1. 2D heterostructure MoSSe/Mo0.25W0.75Se2: r2SCAN+rVV10 with HSE06 band edges (remark: this method failed a lab check: barrier for holes) hole barrier from the lower sheet into the upper 0.253 eV
2. 2D heterostructure PtTeS/PtTe2: r2SCAN+rVV10 with HSE06 band edges (remark: unreliable, as it has next to no gap; this method failed a lab check: barrier for holes) hole barrier from the lower sheet into the upper 1.32 eV
3. 2D heterostructure ZrSeS/MoSeS: r2SCAN+rVV10 with HSE06 band edges (remark: this method failed a lab check: barrier for holes) hole barrier from the lower sheet into the upper -0.0601 eV
4. 2D heterostructure GeSe/WS2: r2SCAN+rVV10 with HSE06 band edges (remark: this method failed a lab check: barrier for holes) hole barrier from the lower sheet into the upper -0.826 eV
5. PdSe2 on In2Se3-oct: r2SCAN+rVV10 with HSE06 band edges (remark: this method failed a lab check: barrier for holes) hole barrier from the lower sheet into the upper -0.822 eV
6. 2D heterostructure HfS3/MoSi2N4: r2SCAN+rVV10 with HSE06 band edges (remark: this method failed a lab check: barrier for holes) hole barrier from the lower sheet into the upper 0.587 eV
7. 2D heterostructure ScOBr/GaSe: r2SCAN+rVV10 with HSE06 band edges (remark: this method failed a lab check: barrier for holes) hole barrier from the lower sheet into the upper 1.76 eV
8. 2D heterostructure HfSeS/PdSe2: r2SCAN+rVV10 with HSE06 band edges (remark: this method failed a lab check: barrier for holes) hole barrier from the lower sheet into the upper 0.133 eV
9. PtSeTe on PtSSe: r2SCAN+rVV10 with HSE06 band edges (remark: this method failed a lab check: barrier for holes) hole barrier from the lower sheet into the upper -1.06 eV
10. 2D heterostructure YOBr/BiOBr: r2SCAN+rVV10 with HSE06 band edges (remark: this method failed a lab check: barrier for holes) hole barrier from the lower sheet into the upper 0.0985 eV
11. 2D heterostructure PtSe2/SnSb2Te4: r2SCAN+rVV10 with HSE06 band edges (remark: this method failed a lab check: barrier for holes) hole barrier from the lower sheet into the upper 0.700 eV
12. MoSi2N4 on Sb2Te2Se: r2SCAN+rVV10 with HSE06 band edges (remark: this method failed a lab check: barrier for holes) hole barrier from the lower sheet into the upper 0.832 eV
13. 2D heterostructure WTeSe/GaS: r2SCAN+rVV10 with HSE06 band edges (remark: this method failed a lab check: barrier for holes) hole barrier from the lower sheet into the upper -1.431 eV
14. 2D heterostructure HfSeS/Mo0.25W0.75Se2: r2SCAN+rVV10 with HSE06 band edges (remark: this method failed a lab check: barrier for holes) hole barrier from the lower sheet into the upper 0.765 eV
15. MoSe2 on PtSSe: r2SCAN+rVV10 with HSE06 band edges (remark: this method failed a lab check: barrier for holes) hole barrier from the lower sheet into the upper -0.354 eV
16. 2D heterostructure TeO2/MoSeS: r2SCAN+rVV10 with HSE06 band edges (remark: this method failed a lab check: barrier for holes) hole barrier from the lower sheet into the upper 0.347 eV
17. 2D heterostructure MoTe2/ZrSeS: r2SCAN+rVV10 with HSE06 band edges (remark: this method failed a lab check: barrier for holes) hole barrier from the lower sheet into the upper -1.03 eV
18. 2D heterostructure WSe2/PtSe2: r2SCAN+rVV10 with HSE06 band edges (remark: this method failed a lab check: barrier for holes) hole barrier from the lower sheet into the upper -0.544 eV